Calculated properties

Task: estimate the r²SCAN result for Ba2Pd6ZnSn (C2/m, #12).
Answer: imaginary dielectric function ε_2 (interband only) at 0.5 eV 38, imaginary dielectric function ε_2 (interband only) at 0.75 eV 27, imaginary dielectric function ε_2 (interband only) at 1 eV 21, imaginary dielectric function ε_2 (interband only) at 1.25 eV 17, imaginary dielectric function ε_2 (interband only) at 1.5 eV 20 and imaginary dielectric function ε_2 (interband only) at 2 eV 19

Q: What does r²SCAN give for Sc2ZrPd4Ge4 (Immm)?
A: The imaginary dielectric function ε_2 (interband only) at 3 eV is 15 and the imaginary dielectric function ε_2 (interband only) at 5 eV is 7.9.

Q: What does r²SCAN give for PtAgAuZn (P4mm, #99)?
A: The imaginary dielectric function ε_2 (interband only) at 3 eV is 7.7 and the imaginary dielectric function ε_2 (interband only) at 5 eV is 5.4.

Task: estimate the r²SCAN result for RuRh2 (I4/mmm, #139).
Answer: imaginary dielectric function ε_2 (interband only) at 0.5 eV 216, imaginary dielectric function ε_2 (interband only) at 0.75 eV 147, imaginary dielectric function ε_2 (interband only) at 1 eV 90, imaginary dielectric function ε_2 (interband only) at 1.25 eV 66, imaginary dielectric function ε_2 (interband only) at 1.5 eV 51 and imaginary dielectric function ε_2 (interband only) at 2 eV 39

Q: What does r²SCAN give for CaCoSi2 (Cmcm, #63)?
A: The imaginary dielectric function ε_2 (interband only) at 3 eV is 12 and the imaginary dielectric function ε_2 (interband only) at 5 eV is 7.0.

Q: What does r²SCAN give for La3Cu2Zn2P4 (P-3m1)?
A: The imaginary dielectric function ε_2 (interband only) at 3 eV is 10 and the imaginary dielectric function ε_2 (interband only) at 5 eV is 11.

Q: What does r²SCAN give for SrCuAu (P-6m2, #187)?
A: The imaginary dielectric function ε_2 (interband only) at 0.5 eV is 39, the imaginary dielectric function ε_2 (interband only) at 0.75 eV is 24, the imaginary dielectric function ε_2 (interband only) at 1 eV is 8.1, the imaginary dielectric function ε_2 (interband only) at 1.25 eV is 6.0, the imaginary dielectric function ε_2 (interband only) at 1.5 eV is 16 and the imaginary dielectric function ε_2 (interband only) at 2 eV is 11.

Task: estimate the r²SCAN result for BaPtGa (P213, #198).
Answer: imaginary dielectric function ε_2 (interband only) at 3 eV 11 and imaginary dielectric function ε_2 (interband only) at 5 eV 4.4

Q: What does r²SCAN give for CaIn3 (P63/mmc)?
A: The imaginary dielectric function ε_2 (interband only) at 0.5 eV is 100, the imaginary dielectric function ε_2 (interband only) at 0.75 eV is 77, the imaginary dielectric function ε_2 (interband only) at 1 eV is 71, the imaginary dielectric function ε_2 (interband only) at 1.25 eV is 52, the imaginary dielectric function ε_2 (interband only) at 1.5 eV is 31 and the imaginary dielectric function ε_2 (interband only) at 2 eV is 16.

Q: What does r2SCAN+rVV10 give for Ag3TiTe4 (P-43m, #215)?
A: The imaginary dielectric function ε_2 (interband only) at 0.5 eV is 9.0, the imaginary dielectric function ε_2 (interband only) at 0.75 eV is 2.3, the imaginary dielectric function ε_2 (interband only) at 1 eV is 4.5, the imaginary dielectric function ε_2 (interband only) at 1.25 eV is 3.3, the imaginary dielectric function ε_2 (interband only) at 1.5 eV is 0.87 and the imaginary dielectric function ε_2 (interband only) at 2 eV is 3.4.

Task: estimate the r2SCAN+rVV10 result for NbSeS (P-6m2, #187).
Answer: imaginary dielectric function ε_2 (interband only) at 3 eV 10 and imaginary dielectric function ε_2 (interband only) at 5 eV 13

Task: estimate the r²SCAN result for Mg8Rh2Bi3 (Cmmm).
Answer: imaginary dielectric function ε_2 (interband only) at 3 eV 13 and imaginary dielectric function ε_2 (interband only) at 5 eV 6.7

Task: estimate the r²SCAN result for MgPd14Sn (P4/mmm, #123).
Answer: imaginary dielectric function ε_2 (interband only) at 0.5 eV 94, imaginary dielectric function ε_2 (interband only) at 0.75 eV 65, imaginary dielectric function ε_2 (interband only) at 1 eV 45, imaginary dielectric function ε_2 (interband only) at 1.25 eV 34, imaginary dielectric function ε_2 (interband only) at 1.5 eV 27 and imaginary dielectric function ε_2 (interband only) at 2 eV 18

Task: estimate the r²SCAN result for Sc2CrInC (P4/mmm, #123).
Answer: imaginary dielectric function ε_2 (interband only) at 0.5 eV 14, imaginary dielectric function ε_2 (interband only) at 0.75 eV 17, imaginary dielectric function ε_2 (interband only) at 1 eV 20, imaginary dielectric function ε_2 (interband only) at 1.25 eV 14, imaginary dielectric function ε_2 (interband only) at 1.5 eV 9.9 and imaginary dielectric function ε_2 (interband only) at 2 eV 14

Q: What does r²SCAN give for PaCoAu (Cmcm)?
A: The imaginary dielectric function ε_2 (interband only) at 3 eV is 21 and the imaginary dielectric function ε_2 (interband only) at 5 eV is 11.

Q: What does r2SCAN+rVV10 give for Pd5BiSe2 (I4/mmm, #139)?
A: The imaginary dielectric function ε_2 (interband only) at 3 eV is 9.6 and the imaginary dielectric function ε_2 (interband only) at 5 eV is 6.6.